Simulation summary

Pb$_{3}$CuSiSe$_{4}$Br$_{3}$ [P6$_{3}$]
functional: r2SCAN
cell volume (24 atoms): 675.1 Å³
volume per atom: 28.13 Å³

SrMg$_{2}$As$_{2}$ [P$\bar{3}$m1]
functional: PET-OMAD-S (machine-learned potential)
cell volume (Z = 1): 122.8 Å³

GdIn$_{3}$ [Pm$\bar{3}$m]
functional: r2SCANh
cell volume (Z = 1): 99.36 Å³

fcc lead
functional: PET-OMAD-S (machine-learned potential)
cell volume (4 atoms): 120.2 Å³
volume per atom: 30.06 Å³